PBE+U predicts that SrCaCo4O8 [Imm2] has a unit cell volume of 383.0 Å³ and a number of formula units Z of 2.
LDA predicts that Ga6InP2Sb5 [R3m] has a unit cell volume (hexagonal axes, 42 atoms) of 1101 Å³ and a volume per atom of 26.21 Å³.
PET-OMat-S (machine-learned potential) predicts that Al3Ga3Pd4La2 [P6/mmm] has a unit cell volume of 225.5 Å³ and a number of atoms in the cell of 12.
r²SCAN gives Rb2Ge4O7 [P-3m1] a unit cell volume of 223.6 Å³ and a number of formula units Z of 1.
PBEsol predicts that GeS2-II has a unit cell volume of 281.7 Å³, a number of atoms in the cell of 12 and a volume per atom of 23.47 Å³.
rev-vdW-DF2 gives Hf3Te2 [I4/mmm] a unit cell volume (10 atoms) of 250.9 Å³.
r²SCAN gives LiAlO2 [P41212] a unit cell volume (16 atoms) of 166.2 Å³ and a volume per atom of 10.39 Å³.
PET-OMAD-S+D3(BJ) (machine-learned potential) gives Hf2Zr3S7Se3 [P3m1] a unit cell volume (15 atoms) of 314.7 Å³.
r²SCAN gives AlLuO3 perovskite a unit cell volume (Z = 4) of 199.0 Å³.
r²SCAN gives FeYbGe [C2/m] a unit cell volume (Z = 4) of 233.9 Å³.
PET-MAD-S 1.6+D3(BJ) (machine-learned potential) predicts that K2ClBr [P4/mmm] has a unit cell volume of 130.9 Å³ and a number of formula units Z of 1.
PBEsol+D3 gives CsSnBr3 [P4/mbm] a unit cell volume (Z = 2) of 374.1 Å³ and a volume per atom of 37.41 Å³.
r²SCAN predicts that Ca4As2Se [R-3m] has a unit cell volume (hexagonal axes, 21 atoms) of 588.4 Å³.
PET-OMAD-S+D3(BJ) (machine-learned potential) predicts that Na4CsCl5 [Immm] has a unit cell volume of 500.2 Å³ and a number of formula units Z of 2.
PBEsol predicts that SnCuNi2 [Ama2] has a unit cell volume of 205.2 Å³, a number of formula units Z of 4 and a volume per atom of 12.82 Å³.
r²SCAN+rVV10 gives ErHoGeBr2 [P3m1] a unit cell volume of 139.8 Å³ and a number of formula units Z of 1.
r²SCAN predicts that La2ZrTiO4N2 [P21] has a unit cell volume (20 atoms) of 265.2 Å³ and a volume per atom of 13.26 Å³.
MACE-MPA-0 (machine-learned potential) predicts that ZrGe2O6 [P-31m] has a unit cell volume (Z = 1) of 97.95 Å³ and a volume per atom of 10.88 Å³.
r²SCAN predicts that Ir3CrTi4 [P4/mmm] has a unit cell volume (Z = 1) of 116.7 Å³.
r²SCAN gives CsAcS2O8 [P21/m] a unit cell volume of 396.7 Å³ and a number of formula units Z of 2.
r²SCAN predicts that Al3Ru2Ni [Pmma] has a unit cell volume of 153.6 Å³ and a number of atoms in the cell of 12.
PET-OMAD-S (machine-learned potential) predicts that Ga3PAsSb [Cm] has a unit cell volume (Z = 2) of 281.7 Å³.
PBEsol+U predicts that NiPtF6 [R-3] has a unit cell volume (hexagonal axes) of 284.6 Å³ and a number of atoms in the cell of 24.
PBEsol gives Pb2InNbO6 [Amm2] a unit cell volume (20 atoms) of 286.5 Å³.